A Pd-for-Zn substitution in ZnO (zinc(II) oxide) was studied in HSE06, where its zero-phonon line energy E_ZPL for capture of an electron by the defect with charge +1 equals 1.31 eV, its d_FC (electron capture, initial charge state +1) equals 0.77 eV, its average vibrational quantum for electron capture by a centre of charge +1 equals 64 meV and its classical barrier for nonradiative electron capture in the +1 charge state equals 0.09 eV.
Cl6NaU [C2/m] was studied in HSE06, where its calculated E_gap equals 3.69 eV.
Within HSE06, CdAl2Br8 (cadmium tetrabromoaluminate) [Pc] is found to have a calculated E_g^dir of 4.41 eV.
HfSeTe [P3m1] was studied in optB86b-vdW, where its exfoliation energy normalised by in-plane area equals 23.6 meV/Å^2.
SrMnO(BO3) [Pnma] was studied in HSE06, where its ion-clamped dielectric constant equals 3.57, its n equals 1.89, its birefringence Δn equals 0.203, its electronic zero-frequency reflectivity R(0) equals 0.095 and its clamped-ion polarisability equals 9.12 Å³ per formula unit.
B2Co3Ni (001) [Pma2] was studied in r2SCAN, where its surface energy equals 2.97 J m⁻².
Within r2SCAN, NTiZr [Pmmn] is found to have an imaginary dielectric function ε_2 (interband only) at 0.5 eV of 38, an imaginary dielectric function ε_2 (interband only) at 0.75 eV of 28, an imaginary dielectric function ε_2 (interband only) at 1 eV of 21, an imaginary dielectric function ε_2 (interband only) at 1.25 eV of 21, an imaginary dielectric function ε_2 (interband only) at 1.5 eV of 26 and an imaginary dielectric function ε_2 (interband only) at 2 eV of 22.
Within r2SCAN, chalcopyrite magnesium silicon arsenide is found to have an elastic stiffness constant C11 of 106 GPa, an elastic stiffness constant C12 of 45.3 GPa, an elastic stiffness constant C13 of 54.1 GPa, an elastic stiffness constant C33 of 76.4 GPa, an elastic stiffness constant C44 of 47.5 GPa and an elastic stiffness constant C66 of 37.0 GPa.